Calculated properties

With r²SCAN + spin-orbit coupling, we obtain for holes in Ba2AuN in R-3m (remark: The undoped crystal's own electrons and holes change the coefficient by 10 μV/K or more up to 10¹⁸ per cm³ at 600 K and up to 10¹⁹ at 900 K, and the second set's often at heavier doping and lower temperature too. Those values, of which some even have their sign reversed, hang on the gap, and on giving electrons and holes the same relaxation time. r2SCAN usually makes a gap too narrow. HSE06 gives these bands a gap of 0.93 eV) a S (900 K, doping 1e+18 cm⁻³) of -134 μV/K, a S (900 K, doping 1e+19 cm⁻³) of 255 μV/K, a S (900 K, doping 1e+20 cm⁻³) of 373 μV/K and a S (900 K, doping 1e+21 cm⁻³) of 182 μV/K.
Calculations on In12Ga6Ge in R-3 with r2SCAN yield an unscreened plasma frequency of 5.06 eV, an rms band velocity at the Fermi level of 7.81 ×10⁵ m/s, an interconnect figure of merit ρλ of 16.0 ×10⁻¹⁶ Ω m², a plasma frequency along the direction where it is lowest of 4.86 eV, an ωp,max of 5.45 eV and a ρ × λ (best axis) of 14.4 ×10⁻¹⁶ Ω m².
Calculations on In5P3S3 in Cm with r²SCAN+rVV10 yield a density ρ of 4.44 g/cm^3, a decomposition energy ΔEd (compound minus competing phases) of 44 meV/atom and a cohesive energy per atom of 3.51 eV atom⁻¹.
With r2SCAN, we obtain for La4Cu3O4S4 in I-42m a stiffness coefficient c11 of 155 GPa, a stiffness coefficient c12 of 55.6 GPa, a stiffness coefficient c13 of 63.0 GPa, a stiffness coefficient c33 of 90.1 GPa, a stiffness coefficient c44 of 41.9 GPa and a stiffness coefficient c66 of 56.3 GPa.
Calculations on Sc2MgTi in P4/mmm with r2SCAN yield a rigidity modulus of 37.2 GPa, an elastic modulus (E) of 92.0 GPa, a Poisson's ratio σ of 0.24, a density ρ of 3.00 g/cm^3, an incompressibility K of 57.9 GPa and a universal anisotropy index (5G_V/GR + KV/KR − 6) of 2.3.
Calculations on Hf6TiIn in P4/mmm with r2SCAN yield an average net Bader charge per Hf atom of 0.11 e, an average net Bader charge per Ti atom of 0.64 e and an average net Bader charge per In atom of -1.33 e.
With r2SCAN, we obtain for MgPd4Pt3 in C2/m an ε″ (interband, 3 eV) of 12 and an ε″ (interband, 5 eV) of 4.7.
With HSE06, we obtain for antisite Mg on the Mo sublattice in tetragonal Sr2MgMoO6 a transition level ε(+/-) measured from the VBM of 1.25 eV, a transition level ε(+/-) measured down from the CBM of 2.29 eV, a transition level ε(-/3-) measured from the VBM of 1.53 eV, a transition level ε(-/3-) measured down from the CBM of 2.01 eV, a transition level ε(3-/4-) measured from the VBM of 2.03 eV and a transition level ε(3-/4-) measured down from the CBM of 1.51 eV.
With HSE06, we obtain for Mg4IrCu in I422 a N(E) within ~0.4 eV of EF of 0.202 states/eV per atom.
Calculations on a vacancy on the Sr sublattice in Sr4As2O in I4/mmm (direct coordinates 0 0.5 0, Wyckoff symbol 4c) with r²SCAN+rVV10 with HSE06 band edges (remark: further charges may be stable) yield a number of unpaired electrons per defect of charge -1 of 1 and a number of unpaired electrons per defect of charge -2 of 0.00.
Calculations on Zr2Ni14Si3 in R-3m with r2SCAN yield a reflectance at a wavelength of 450 nm of 59 %, a reflectance at a wavelength of 550 nm of 63 %, a reflectance at a wavelength of 633 nm of 65 % and a reflectance at a wavelength of 650 nm of 66 %.
Calculations on a sheet of PbFAt in P4/nmm (layer count 2) with r²SCAN+rVV10 yield a cleavage energy Ecl of 0.26 J m⁻².
Calculations on Ba2NiIrO6 in Fm-3m with r²SCAN+U yield a √⟨u²⟩ per Cartesian component for Ba at 298 K of 0.073 angstrom, a √⟨u²⟩ per Cartesian component for Ni at 298 K of 0.068 angstrom, a √⟨u²⟩ per Cartesian component for Ir at 298 K of 0.052 angstrom and a √⟨u²⟩ per Cartesian component for O at 298 K of 0.084 angstrom.
Calculations on SeAt in P-1 with rVV10 yield a lowest Γ-point phonon frequency excluding acoustic modes (imaginary reported as negative) of 37.39 cm-1.
With HSE06, we obtain for rock-salt DyP a ratio of electrical conductivity to relaxation time at 300 K without doping of 67 ×10¹⁸ per Ω m s, a ratio of electrical conductivity to relaxation time at 600 K without doping of 69 ×10¹⁸ per Ω m s and a ratio of electrical conductivity to relaxation time at 900 K without doping of 72 ×10¹⁸ per Ω m s.
With HSE06, we obtain for Ba2LuRuO6 in Fm-3m a theoretical direct band gap of 2.31 eV.
With r²SCAN+rVV10 with HSE06 band edges, we obtain for Fm-3m KBr(100) on Fm-3m LiF(100) a valence-band offset (KBr minus LiF) of 3.09 eV and a conduction-band offset (KBr minus LiF) of -3.24 eV.
Calculations on AgZn3(CO3)4 in C2 with r2SCAN yield an EFG tensor eigenvalue Vzz for Ag of -11.3 ×10²¹ V/m² and a (Vxx − Vyy)/Vzz at the Ag site of 0.42.
Calculations on Ba16CdMn7I48 in P-1 with r²SCAN+U+rVV10 yield an incompressibility of 21 GPa.
Calculations on Ta2Mn3Al in P63/mmc with r2SCAN yield an incompressibility of 137 GPa.
With r2SCAN, we obtain for ZrTiW in Imma a stiffness coefficient c44 of 44.7 GPa, a stiffness coefficient c55 of 15.1 GPa and a stiffness coefficient c66 of 31.4 GPa.
Calculations on ordered PbCd3Se2Te1.5S0.5 in Fmm2 with HSE06 yield a theoretical VBM–CBM gap of 1.56 eV.
Calculations on U2OsC2 in I4/mmm (+3.6% biaxial strain in the (001) plane, other dimensions held) with r2SCAN yield a magnetization M of 0.43 μB/atom.
With r2SCAN, we obtain for monoclinic BiScO3 (evaluated at temperature T = 300 K) a median mean free path of heat-carrying phonons of 11 nm, a median phonon group velocity (heat-carrying modes) of 2.1 km/s and a median relaxation time τ of the heat carriers of 7.7 ps.